DFT results

At the rev-vdW-DF2 level, cubic MgCd<sub>3</sub>Se<sub>4</sub> (#215) shows a unit-cell volume of 226.9 Å³ and a number of formula units Z of 1. According to r2SCAN, orthorhombic MoP (#62) has a unit-cell volume (8 atoms) of 116.2 Å³. At the r2SCAN level, monoclinic Pb<sub>3</sub>MgNb<sub>2</sub>O<sub>9</sub> (#12) shows a unit-cell volume (Z = 2) of 397.5 Å³. According to PBEsol, cubic MgTe (#216) has a unit-cell volume (8 atoms) of 267.2 Å³. At the r2SCAN level, orthorhombic W<sub>3</sub>Mo (#25) shows a unit-cell volume of 128.6 Å³, a number of formula units Z of 2 and a volume per atom of 16.07 Å³. According to PET-MAD-S 1.6 (machine-learned potential), Ti2CN (P-3m1) has a unit-cell volume (4 atoms) of 39.37 Å³. At the r2SCAN+rVV10 level, tetragonal MgGeS<sub>2</sub> (#123) shows a unit-cell volume of 73.84 Å³ and a number of atoms in the cell of 4. According to PBEsol, hexagonal KCa<sub>2</sub>Cu<sub>2</sub> (#187) has a unit-cell volume (Z = 1) of 165.2 Å³.